{"compound": "Ca4DyO5", "space_group": "R-3m", "method": "r2SCAN", "difference in reflectivity between polarization directions at a wavelength of 633 nm [points]": 0, "average interband ε2 from 800 to 2500 nm": 3.4, "mean absorption cross section per unit volume of a small sphere in water at wavelengths from 700 to 1350 nm [μm² per μm³]": 35.9, "mean absorption cross section per unit volume of a small sphere in water at wavelengths from 400 to 700 nm [μm² per μm³]": 10.4}